First-principles data

* CaB₄O₇ (calcium tetraborate) (Pmn2₁), dysprosium replacing calcium (DyCa): HSE06 (remark: 4f levels left out) charge-state transition level (+1/-1) referenced to the VBM 6.11 eV, charge-state transition level (+1/-1) under the CBM 2.48 eV, charge-state transition level (-1/-2) referenced to the VBM 7.60 eV, charge-state transition level (-1/-2) under the CBM 0.99 eV
* Sb₂S₃ (antimony trisulfide) (C2/m), nitrogen replacing sulfur (NS), site 4i at 0.29 0 0.37: r²SCAN+rVV10 with HSE06 band edges (remark: further charges may be stable) charge-state transition level (+1/-1) referenced to the VBM 0.10 eV, charge-state transition level (+1/-1) under the CBM 1.51 eV
* CaSi₂O₅ (P-1), calcium vacancy (VCa), site 2i at 0.32 0.96 0.32: r²SCAN with HSE06 band edges charge-state transition level (-1/-2) referenced to the VBM 1.69 eV, charge-state transition level (-1/-2) under the CBM 5.24 eV
* In₂Te₃ (indium(III) telluride) (I4₁md), indium vacancy (VIn): r²SCAN+rVV10 with HSE06 band edges (remark: further charges may be stable) charge-state transition level (+1/-1) referenced to the VBM 0.73 eV, charge-state transition level (+1/-1) under the CBM 1.18 eV, charge-state transition level (-1/-3) referenced to the VBM 1.35 eV, charge-state transition level (-1/-3) under the CBM 0.57 eV
* P4ON6 (Pnnm), interstitial N: HSE06 charge-state transition level (+1/0) referenced to the VBM 1.49 eV, charge-state transition level (+1/0) under the CBM 4.53 eV, charge-state transition level (0/-1) referenced to the VBM 3.10 eV, charge-state transition level (0/-1) under the CBM 2.92 eV
* ZnSiAsP (I2₁2₁2₁), oxygen replacing phosphorus (OP): r²SCAN with HSE06 band edges (remark: further charges may be stable) charge-state transition level (+1/-1) referenced to the VBM 1.32 eV, charge-state transition level (+1/-1) under the CBM 0.49 eV
* molybdenum trioxide-II, copper interstitial defect (Cuᵢ): r²SCAN+rVV10 with HSE06 band edges (remark: further charges may be stable) charge-state transition level (+3/+2) referenced to the VBM 0.53 eV, charge-state transition level (+3/+2) under the CBM 2.75 eV, charge-state transition level (+2/+1) referenced to the VBM 1.77 eV, charge-state transition level (+2/+1) under the CBM 1.52 eV, charge-state transition level (+1/0) referenced to the VBM 2.83 eV, charge-state transition level (+1/0) under the CBM 0.45 eV
* NASICON-type NaHf₂As₃O₁₂, niobium replacing hafnium (NbHf): HSE06 charge-state transition level (+1/0) referenced to the VBM 3.62 eV, charge-state transition level (+1/0) under the CBM 2.57 eV, charge-state transition level (0/-1) referenced to the VBM 4.13 eV, charge-state transition level (0/-1) under the CBM 2.07 eV, charge-state transition level (-1/-3) referenced to the VBM 4.62 eV, charge-state transition level (-1/-3) under the CBM 1.58 eV